GaFe8 (space group I4/mmm, no. 139)
functional: Meep, on r2SCAN
contrast for dense lines and spaces on the mask: 96.3 %
reticle-induced offset in best focus between two pitches: 8.3 nm